Ba2CeCo2O6 (C2/m) by HSE06 hybrid DFT => calculated E$_{g}$ 2.77 eV
monoclinic ordered MoS$_{0.5}$Te$_{1.5}$ (C2/m), isolated sheet, 1 layer by HISS+SOC => calculated E$_{g}$ 1.37 eV
orthorhombic Y$_{3}$CrS$_{6}$ (Pnnm) by HSE06 hybrid DFT => calculated E$_{g}$ 1.23 eV
monoclinic Ni$_{13}$Co$_{2}$ (C2/m), on the lattice of Fe13Co2 by r2SCAN meta-GGA => calculated E$_{g}$ 0.00 eV
trigonal NaCaTmBr$_{6}$ (P$\bar{3}$1c) by HSE06 hybrid DFT (remark: 4f levels left out) => calculated E$_{g}$ 5.46 eV
cubic LiAu$_{2}$Si (Fm$\bar{3}$m) by HSE12s+SOC => calculated E$_{g}$ 0.00 eV
monoclinic Y$_{6}$FePd$_{2}$ (P2$_{1}$/c) by r2SCAN meta-GGA => calculated E$_{g}$ 0.00 eV
monoclinic Cs$_{3}$LaSm$_{2}$Te$_{6}$ (C2/m) by r²SCAN+rVV10 (remark: 4f levels left out) => calculated E$_{g}$ 1.64 eV